Calculations on K2OsO2Br4 in I4/mmm with r2SCAN+rVV10 yield an absolute value of the nuclear quadrupole coupling constant of oxygen of 5.86 MHz, a position of the highest-frequency peak in the oxygen NQR spectrum of 1.76 MHz, a Vzz at the Br nucleus of 42.5 ×10²¹ V/m², a ηQ(Br) of 0.03, an absolute value of the nuclear quadrupole coupling constant of bromine of 317 MHz and a position of the highest-frequency peak in the bromine NQR spectrum of 159 MHz. Calculations on Zr3TeCl7 in P3m1 with r2SCAN+rVV10 shifted to the HSE06 gap yield a calculated absorption threshold measured from the band-gap energy of 0.12 eV, an optical absorption edge at 10 μm⁻¹ (direct transitions only) of 1.68 eV, a direct absorption coefficient at 589 nm of 4.4 per μm and a photovoltaic efficiency limit of a 0.5 μm film from direct optical transitions of 22.0 %. With HSE06 + spin-orbit coupling, we obtain for the In0.625Al0.375As0.75P0.25/InP0.9375As0.0625 heterojunction, pseudomorphic on In0.4375Al0.5625As(001) a conduction band offset Ec(InAs0.0625P0.9375) − Ec(In0.625Al0.375As0.75P0.25) of -0.200 eV, a valence band offset Ev(In0.625Al0.375As0.75P0.25) − Ev(InAs0.0625P0.9375) of 0.128 eV, a calculated band gap Eg of In0.625Al0.375As0.75P0.25 of 1.389 eV and a calculated band gap Eg of InP0.9375As0.0625 of 1.317 eV. Calculations on O vacancy in Sr3ZnPtO6 in R-3c (in the growth that favours it most) with r2SCAN with HSE06 band edges (remark: further charges may be stable) yield a ΔHf (EF = E_VBM + Eg/2) of 1.54 eV. With r2SCAN+rVV10, we obtain for Y2Co3 in Cmce a bulk modulus B0 of 93 GPa. With MACE-MPA-0 (machine-learned potential), we obtain for Li2SrO2 in P-3m1 a bulk modulus B0 of 73 GPa. With r2SCAN meta-GGA, we obtain for the (10-10) face of Nb5Si3B in P6_3/mcm (Si-terminated, with Nb beneath) an electron work function of 4.6 eV. Calculations on Cd5TeS4 in I-4m2 with r2SCAN+rVV10 yield a formation energy from the elements of -0.7 eV per atom. Calculations on Mg4RhGe in C2/c with r2SCAN meta-GGA yield a ρλ along the worst axis of 27.6 ×10⁻¹⁶ Ω m². Calculations on SrYAgTe3 in P2_1/m (at a temperature of 300 K) with r2SCAN+rVV10 yield an intragranular κ_lat along the a axis (grain size 100 nm) of 0.91 W/(m K), a b-axis lattice thermal conductivity of a single 100 nm grain of 1.7 W/(m K) and a c-axis lattice thermal conductivity of a single 100 nm grain of 0.59 W/(m K). Calculations on ZrIrZn2 in Pmmn with r2SCAN meta-GGA yield a N(EF) including spin-orbit coupling of 0.38 per eV per atom and an atomization energy per atom with SOC of 4.29 eV per atom. Calculations on La4YTe5 in I4/mmm with r2SCAN+rVV10 yield a V/N of 33 A^3/atom.